Calculated properties

A fluorine substitutional on oxygen in C8H6Cl2O4 (Pnma, orthorhombic) (equilibrated with the material's decomposition phases, lattice site 4c (0.36, 0.25, 0.57)) was studied in r2SCAN+rVV10 with HSE06 band edges (remark: further charges may be stable), where its formation energy in the +1 charge state with the Fermi level at the valence band maximum equals 1.23 eV, its formation energy in the 0 charge state with the Fermi level at the valence band maximum equals 0.58 eV and its formation energy in the -1 charge state with the Fermi level at the valence band maximum equals 3.20 eV. SrAcNpN4 (I4mm) was studied in r2SCAN shifted to the HSE06 gap, where its calculated optical absorption onset relative to Eg equals 0.12 eV, its photon energy at which the direct absorption coefficient reaches 10 μm⁻¹ equals 2.26 eV, its direct absorption coefficient at 589 nm equals 6.6 per μm and its η_max of an ideal 0.5 μm thick solar cell (direct transitions only) equals 26.8 %. V16Se15Br (Cm) was studied in r2SCAN meta-GGA, where its magnetic moment equals 0.00 μ_B/atom. Within r2SCAN meta-GGA, Cu3 Ga4 La2 Sn1 (P-4m2, tetragonal) is found to have a mean Bader atomic volume of lanthanum of 22.4 Å³, a mean Bader atomic volume of copper of 16.9 Å³, a mean Bader atomic volume of gallium of 18.6 Å³ and a mean Bader atomic volume of tin of 24.4 Å³. F7 Ga1 Rb1 Sc1 (Imma, orthorhombic) was studied in r2SCAN meta-GGA, where its E_onset (α = 10 μm⁻¹) equals 7.089 eV, its 589 nm reflectivity equals 4.382 %, its index of refraction n for 589 nm light equals 1.530, its optical extinction coefficient at a wavelength of 589 nm equals 0.000, its index of refraction n for 193 nm light equals 1.780 and its optical extinction coefficient at a wavelength of 193 nm equals 0.009. Within r2SCAN+rVV10, Ga (010) bonded to wurtzite-type AlN (11−20) (remark: this method failed its lab check) is found to have an interfacial cleavage energy of 1.66 J/m^2 and a metal–substrate work of adhesion Wa (not exceeding 2σ_metal) of 1.66 J/m^2. Li1 Se6 Tl3 U2 (C2/m, monoclinic) was studied in r2SCAN+rVV10, where its average Bader charge of Li equals 0.91 e, its average Bader charge of Tl equals 0.56 e, its average Bader charge of U equals 1.93 e and its average Bader charge of Se equals -1.08 e. Br10 Rb1 Re3 (C2/m, monoclinic) was studied in r2SCAN+rVV10, where its E above hull equals 18 meV atom⁻¹, its E_coh per atom equals 3.50 eV atom⁻¹, its volumetric mass density equals 5.89 g/cm³ and its formation energy with SOC equals -0.652 eV atom⁻¹. Ba4 In1 P4 (P42/nmc, tetragonal) was studied in r2SCAN+rVV10, where its principal EFG component Vzz at the Ba site equals -5.49 ×10²¹ V/m², its EFG asymmetry parameter η at the Ba site equals 0.33, its magnitude of CQ(Ba) equals 31.3 MHz, its highest Ba NQR frequency equals 15.9 MHz, its principal EFG component Vzz at the In site equals 1.09 ×10²¹ V/m² and its EFG asymmetry parameter η at the In site equals 0.00. Within DD-RSH-CAM, Ni3 O7 Zn1 (R-3, rhombohedral) (+1% isotropic strain within the (0001) plane) is found to have a calculated Eg of 2.90 eV. BaPtTe (P63/mmc) was studied in r2SCAN+rVV10, where its phonon band center equals 91 1/cm, its Debye temperature from the mean lattice vibrational frequency equals 175 K, its largest gap in the phonon spectrum equals 0 1/cm, its vibrational zero-point energy equals 17.0 meV atom⁻¹ and its heat capacity per unit mass at constant volume and 298 K equals 0.160 J/(g K). Within PET-MAD-S 1.6 (machine-learned potential), phi-AgIn2 (I4/mcm) (at 2 GPa) is found to have a lowest zone-center optical phonon frequency (negative if imaginary) of 39.48 1/cm. Within r2SCAN + SOC, electrons as charge carriers in zinc-blende ZnSe is found to have an absolute Seebeck coefficient S(T = 300 K) at doping level N = 1e+18 cm⁻³ of -233 μV/K, an absolute Seebeck coefficient S(T = 300 K) at doping level N = 1e+19 cm⁻³ of -81 μV/K and an absolute Seebeck coefficient S(T = 300 K) at doping level N = 1e+20 cm⁻³ of -22 μV/K. Zr6N (R-3) was studied in r2SCAN meta-GGA, where its mean atomic volume equals 20.6 Å3/atom. A silicon–oxygen defect pair (Si_As–O_As) in zinc-blende gallium monoarsenide was studied in r2SCAN meta-GGA (remark: the host may rearrange around O_As–Si_As(-2)), where its metastable (-1/-2) charge transition level above the VBM equals 0.87 eV. Within r2SCAN meta-GGA, Mg1 O2 Zn1 (P3m1, trigonal) (remark: signs depend on the cell's orientation) is found to have a piezoelectric modulus d15 of -52.0 pC/N, a piezoelectric modulus d22 of 24.0 pC/N, a piezoelectric modulus d31 of -4.1 pC/N and a piezoelectric modulus d33 of 2.4 pC/N.